{"formula": "CaAgSn3", "sg": "Cm", "xc": "r²SCAN", "energy above the ground-state hull [meV/atom]": 123, "cohesive energy E_c [eV/atom]": 3.16, "N(E_F) [per eV per atom]": 0.27, "band value of the electronic specific heat coefficient [mJ/(mol K²)]": 3.15, "mass per unit volume [g/cm^3]": 6.12, "formation energy with SOC [eV/atom]": -0.216}
{"formula": "YAgAu6", "sg": "C2/m", "xc": "r²SCAN", "energy above the ground-state hull [meV/atom]": 29, "cohesive energy E_c [eV/atom]": 3.82, "N(E_F) [per eV per atom]": 0.34, "band value of the electronic specific heat coefficient [mJ/(mol K²)]": 6.40, "mass per unit volume [g/cm^3]": 15.34, "formation energy with SOC [eV/atom]": -0.381}
{"formula": "LaZn3In", "sg": "Cmme", "xc": "r²SCAN", "energy above the ground-state hull [meV/atom]": 1, "cohesive energy E_c [eV/atom]": 2.59, "N(E_F) [per eV per atom]": 0.42, "band value of the electronic specific heat coefficient [mJ/(mol K²)]": 4.90, "mass per unit volume [g/cm^3]": 7.12}
{"formula": "Ba2NiRh", "sg": "R3m", "xc": "r2SCAN+rVV10", "energy above the ground-state hull [meV/atom]": 0.0, "cohesive energy E_c [eV/atom]": 3.94, "N(E_F) [per eV per atom]": 0.33, "band value of the electronic specific heat coefficient [mJ/(mol K²)]": 3.12, "mass per unit volume [g/cm^3]": 5.49}
{"formula": "Bi2MnTiO6", "sg": "R3", "xc": "r2SCAN+U", "Cv (T = 50 K) [J/(mol K)]": 45, "Cv (T = 100 K) [J/(mol K)]": 98, "Cv (T = 200 K) [J/(mol K)]": 171, "Cv (T = 298 K) [J/(mol K)]": 205, "Cv (T = 600 K) [J/(mol K)]": 236, "Cv (T = 1000 K) [J/(mol K)]": 245}
{"formula": "amorphous 79.5SiO2–20.5La2O3 (mol%)", "xc": "r2SCAN+rVV10", "remark": "a learned potential made the glass", "phonon entropy at 300 K [k_B per atom]": 2.14, "phonon zero-point energy [meV/atom]": 87.7}
{"formula": "ordered Ba0.25Sr0.75Te", "sg": "Pm-3m", "xc": "r2SCAN+rVV10", "Cv (T = 50 K) [J/(mol K)]": 28.8, "Cv (T = 100 K) [J/(mol K)]": 42.8, "Cv (T = 200 K) [J/(mol K)]": 48.0, "Cv (T = 298 K) [J/(mol K)]": 49.0, "Cv (T = 600 K) [J/(mol K)]": 49.6, "Cv (T = 1000 K) [J/(mol K)]": 49.8}
{"formula": "HfMnIr2", "sg": "Pmmm", "xc": "r²SCAN", "energy above the ground-state hull [meV/atom]": 45, "cohesive energy E_c [eV/atom]": 6.75, "N(E_F) [per eV per atom]": 0.27, "band value of the electronic specific heat coefficient [mJ/(mol K²)]": 2.56, "mass per unit volume [g/cm^3]": 16.3, "formation energy with SOC [eV/atom]": -0.786}
{"formula": "YSc2Fe9", "sg": "R-3m", "xc": "r²SCAN", "energy above the ground-state hull [meV/atom]": 11, "cohesive energy E_c [eV/atom]": 4.59, "N(E_F) [per eV per atom]": 0.61, "band value of the electronic specific heat coefficient [mJ/(mol K²)]": 17.3, "mass per unit volume [g/cm^3]": 6.42}
{"formula": "CaRu4Ge6", "sg": "I-42m", "xc": "r²SCAN", "energy above the ground-state hull [meV/atom]": 91, "cohesive energy E_c [eV/atom]": 4.92, "N(E_F) [per eV per atom]": 0.29, "band value of the electronic specific heat coefficient [mJ/(mol K²)]": 7.6, "mass per unit volume [g/cm^3]": 7.60}
{"formula": "MgTi3N", "sg": "Pm-3m", "xc": "r²SCAN", "lowest zone-centre optic mode frequency (negative when imaginary) [cm^-1]": 196.4, "directionally averaged linear coefficient of thermal expansion (CTE) at 300 K [ppm/°C]": 7.112, "thermodynamic Grüneisen parameter γ_th at 300 K": 1.314, "Cp (300 K) [J/(mol K)]": 107.45, "standard entropy at 298.15 K [J/(mol K)]": 111.00}
{"formula": "BaAu2Ga2", "sg": "P4/nmm", "xc": "r²SCAN", "energy above the ground-state hull [meV/atom]": 0.0, "cohesive energy E_c [eV/atom]": 3.54, "N(E_F) [per eV per atom]": 0.53, "band value of the electronic specific heat coefficient [mJ/(mol K²)]": 6.30, "mass per unit volume [g/cm^3]": 9.74, "formation energy with SOC [eV/atom]": -0.639}